Simulation summary

HSE06 hybrid DFT gives OsCsF6 [No. 148] a V/N of 19.7 Å3/atom.